Calculated properties

Compound  Symmetry  Functional  Remark  Result
Ti5Al3  I4/mcm  PET-OMat-S (machine-learned potential)  -  unit-cell volume 539.2 Å³; number of atoms in the cell 32
GeNb2O7  C2  r²SCAN  -  unit cell volume (20 atoms) 252.2 Å³
neptunium triiodide (NpI3)  P63/m  r²SCAN  not the ground state  unit cell volume 314.3 Å³; number of formula units Z 2; volume per atom 39.29 Å³
LaScGa2O6  I-42m  SevenNet-l3i5 (machine-learned potential)  -  unit-cell volume (20 atoms) 225.8 Å³
CdGaAlSiAs4  I-4  r2SCANh  -  unit cell volume 371.2 Å³; number of atoms in the cell 16; volume per atom 23.20 Å³
YRhAl5  P4/mmm  GGA-PBEsol  -  cell volume V (7 atoms) 124.1 Å³
B2 IrAl  Pm-3m  GGA-PBE  -  volume of the conventional unit cell (2 atoms) 27.42 Å³; volume per atom 13.71 Å³
CuTaPS5  P-1  r2SCAN+rVV10  -  volume of the unit cell (32 atoms) 674.9 Å³
scheelite-type lutetium arsenate  -  r²SCAN  -  cell volume V (Z = 4) 268.8 Å³
FrPt(SO4)2  P-1  r²SCAN  -  cell volume V (12 atoms) 197.9 Å³
LiTl2YBr6  P21/c  r2SCAN+rVV10  -  volume of the unit cell 609.0 Å³; number of atoms in the cell 20
ReWCr10  P-1  HISS+SOC  -  conventional cell volume 142.7 Å³; number of formula units Z 1
LiNi2Ga3O7  C2/m  r2SCAN+U  -  cell volume V 294.1 Å³; number of formula units Z 2
Al3PAsSb  P3m1  PET-OMat-S (machine-learned potential)  -  unit-cell volume 148.0 Å³; number of formula units Z 1
Sc4CO2N  I4/mmm  r²SCAN  -  volume of the unit cell (Z = 2) 183.4 Å³
ilmenite-type CuVO3  R-3  HSE  -  unit cell volume (hexagonal axes, Z = 6) 306.1 Å³